First-principles data

| Formula | Symmetry | System | Method | Remark | Defect formation energy at mid-gap [eV] |
|---|---|---|---|---|---|
| Cu2BeSiTe4 | I-42m | Al on Be's site, in the growth that favours it most | r²SCAN+rVV10 with HSE06 band edges | further charges may be stable | 0.60 |
| NdPS | Pnma | V$_{\mathrm{S}}$ defect, 4c position, (x, y, z) = (0.48, 0.25, 0.69), growth chemical potentials minimizing the defect's E$_{form}$ | r²SCAN with HSE06 band edges | - | 1.20 |
| Mg2ZnO3 | P-3m1 | Li on Mg's site, in the growth that favours it most | r²SCAN with HSE06 band edges | further charges may be stable | -0.37 |
| SnCdCu$_{2}$Se$_{3}$S | Cm | Al$_{\mathrm{Sn}}$ defect, optimal growth conditions for forming the defect | r²SCAN with HSE06 band edges | - | 0.79 |
| Sc(TeO3)F | No. 52 | Te_Sc, Wyckoff position 4d (0.07, 0.25, 0.25), growth conditions most favorable for the defect | r²SCAN with HSE06 band edges | further charges may be stable | 2.04 |
| ordered Mg$_{0.5}$Zn$_{0.5}$Se | P3m1 | V$_{\mathrm{Se}}$ defect, Wyckoff 1a (0, 0, 0.62), at the chemical potential limit that most favors the defect | r²SCAN+rVV10 with HSE06 band edges | further charges may be stable | 1.67 |
| scandium tellurate | P4$_{2}$/mnm | V$_{\mathrm{Sc}}$ defect, optimal growth conditions for forming the defect | r²SCAN with HSE06 band edges | further charges may be stable | 3.55 |
| Ag2BiO3 | Pnn2 | Cl on O's site, site 4c at 0.11 0.71 0.51, in equilibrium with the phases into which the crystal would decompose | r²SCAN with HSE06 band edges | further charges may be stable | 1.51 |
| C15H13ClN2O2S | P-1 | H vacancy, site 2i at 0.37 0.48 0.38, in equilibrium with the phases into which the crystal would decompose | r²SCAN+rVV10 with HSE06 band edges | further charges may be stable | 1.58 |
| lanthanum magnesium titanate | P2$_{1}$/c | Li$_{\mathrm{Mg}}$ defect, optimal growth conditions for forming the defect | r²SCAN with HSE06 band edges | further charges may be stable | -0.38 |
| wurtzite InAs | P63mc | N on As's site, in the growth that favours it most | r²SCAN+rVV10 with HSE06 band edges | - | 1.69 |
| Bi3GaS6 | Cmc21 | F on S's site, site 8b at 0.16 0.03 0.29, in the growth that favours it most | r²SCAN+rVV10 with HSE06 band edges | - | 0.05 |
| Ca4NiO6 | R-3c | interstitial Ni, in equilibrium with the phases into which the crystal would decompose | r²SCAN with HSE06 band edges | further charges may be stable | 3.85 |
| CuCdGaS3 | Cm | F on S's site, site 2a at 0.51 0 0.23, in the growth that favours it most | r²SCAN with HSE06 band edges | - | 1.08 |
| olivine-type SnMg$_{2}$S$_{4}$ | - | Sn$_{\mathrm{i}}$ defect, optimal growth conditions for forming the defect | r²SCAN with HSE06 band edges | further charges may be stable | 2.46 |
| HfCaSiO$_{5}$ | C2/c | V$_{\mathrm{O}}$ defect, site 4e, (x, y, z) = (0, 0.09, 0.25), μ limit with the lowest defect E$_{form}$ | r²SCAN with HSE06 band edges | further charges may be stable | 0.21 |
| RhZrSb | F-43m | V$_{\mathrm{Zr}}$ defect, optimal growth conditions for forming the defect | r²SCAN with HSE06 band edges | - | 2.10 |
| ZnGaON | Pca21 | C on O's site, in equilibrium with the phases into which the crystal would decompose | r²SCAN with HSE06 band edges | - | 4.25 |
| ScEr$_{3}$K$_{4}$O$_{8}$ | R-3m | Er$_{\mathrm{K}}$ defect, Wyckoff 3a (0, 0, 0), at the chemical potential limit that most favors the defect | r²SCAN with HSE06 band edges | further charges may be stable | 0.21 |
| cubic yttrium(III) oxide | - | As$_{\mathrm{O}}$ defect, optimal growth conditions for forming the defect | r²SCAN with HSE06 band edges | further charges may be stable | 3.27 |
| Ga$_{2}$MgGeN$_{4}$ | I-42m | C$_{\mathrm{N}}$ defect, optimal growth conditions for forming the defect | r²SCAN with HSE06 band edges | - | 2.55 |
| Ga$_{2}$Sr$_{3}$P$_{4}$ | C2/c | Ga$_{\mathrm{i}}$ defect, optimal growth conditions for forming the defect | r²SCAN with HSE06 band edges | further charges may be stable | 2.01 |
| Al$_{2}$BaSb$_{2}$O$_{7}$ | R32 | Sb$_{\mathrm{Al}}$ defect, optimal growth conditions for forming the defect | r²SCAN with HSE06 band edges | further charges may be stable | 1.14 |
| stannite SnCdAg$_{2}$S$_{4}$ | - | Sn$_{\mathrm{Cd}}$ defect, optimal growth conditions for forming the defect | r²SCAN+rVV10 with HSE06 band edges | further charges may be stable | 0.99 |
| AgLa$_{2}$P$_{2}$O | C2/m | V$_{\mathrm{Ag}}$ defect, optimal growth conditions for forming the defect | r²SCAN with HSE06 band edges | - | 0.47 |
| IGZO | R3m | Co$_{\mathrm{Ga}}$ defect, optimal growth conditions for forming the defect | r²SCAN with HSE06 band edges | - | 0.84 |
| Tm4O4(BO3)Cl | P21/c | Cl on O's site, site 4e at 0.18 0.12 0.28, in the growth that favours it most | r²SCAN with HSE06 band edges | - | 1.50 |
| Ni$_{3}$Ta$_{2}$S$_{8}$ | Pbam | W$_{\mathrm{Ta}}$ defect, optimal growth conditions for forming the defect | r²SCAN with HSE06 band edges | further charges may be stable | 0.28 |
| Ag2GeTeS2 | Imm2 | Ho on Ag's site, in the growth that favours it most | r²SCAN+rVV10 with HSE06 band edges | further charges may be stable | 1.93 |
| defect chalcopyrite Al$_{2}$HgSe$_{4}$ | - | Li$_{\mathrm{Hg}}$ defect, optimal growth conditions for forming the defect | r²SCAN with HSE06 band edges | further charges may be stable | 0.34 |
| Nb$_{2}$Cs$_{5}$S$_{4}$Cl$_{9}$ | Immm | V$_{\mathrm{Cs}}$ defect, Wyckoff 2a (0, 0, 0), at the chemical potential limit that most favors the defect | r²SCAN+rVV10 with HSE06 band edges | further charges may be stable | -0.04 |
| BiAgSCl$_{2}$ | Cmcm | V$_{\mathrm{Cl}}$ defect, optimal growth conditions for forming the defect | r²SCAN with HSE06 band edges | further charges may be stable | 0.26 |